formula; space group; system; functional; result
monoclinic CuSrSbOSe2; P2_1/m, monoclinic; point defect F_O; r2SCAN with HSE06 band edges; emission FWHM at 300 K for hole capture in charge state 0 0.34 eV
tetragonal SnGaCu2La; P4/nmm, tetragonal; -; r2SCAN meta-GGA; Sn-5p N(EF) per eV per Sn atom 0.36
HgCd2Se3; Cc; -; r2SCAN+rVV10 and r2SCAN; "elastic stiffness C44 11.8 GPa; elastic stiffness C55 11.9 GPa; elastic stiffness C66 16.3 GPa; elastic stiffness C15 6.3 GPa; elastic stiffness C25 -6.4 GPa; elastic stiffness C35 -0.1 GPa"
tetragonal Cu2TiZr3; P4/mmm, tetragonal; -; r2SCAN meta-GGA; "plasma frequency 3.56 eV; root-mean-square Fermi velocity 2.98 ×10⁵ m/s; bulk resistivity × electron mean free path 12.8 ×10⁻¹⁶ Ω m²; ωp,min 2.75 eV; max. plasma freq. 3.90 eV; ρ0λ along the best axis 10.7 ×10⁻¹⁶ Ω m²"
hexagonal Al2Fe3Si; P6_3/mmc, hexagonal; point defect V_Al⁰, periodic cell with 36 atoms; HSE06 hybrid DFT; "density of electronic states g(E) within roughly 0.4 eV on either side of the Fermi level 0.292 states/eV per atom; spin polarization near EF -20.61 %; total magnetic moment per cell 39.66 μ_B; largest single-site spin moment (m_max) 2.555 μ_B"
Na3O(NO2); I4cm; -; r2SCAN meta-GGA; "hole effective mass mh* in the (001) plane 6.0 mₑ; effective hole mass along the crystallographic c axis 7.7 mₑ"
BaGa5; P6/mmm; -; r2SCAN meta-GGA; "rigidity modulus 10.9 GPa; Young's modulus E 30.4 GPa; ν 0.39; volumetric mass density 5.97 g/cm^3; bulk modulus (K) 45.2 GPa; universal anisotropy index A^U 4.4"
tetragonal Pd2La3Si2N3; I4/mmm, tetragonal; -; r2SCAN meta-GGA; "CIELAB lightness L* 57; CIE 1976 a* coordinate -1; CIELAB yellow-blue coordinate b* -5; colour coordinate C* (CIELAB) 5"